GdBi2O4Cl [P4/mmm], neutral Bi vacancy, Bi-rich
functional: r2SCAN
formation enthalpy: 6.1 eV

tetragonal MgAs4(101) with an orthorhombic Li2PdO2(011) overlayer
functional: r2SCAN+rVV10 with HSE06 band edges
valence band offset (film relative to the substrate): -0.989 eV
conduction band offset (film relative to the substrate): 0.855 eV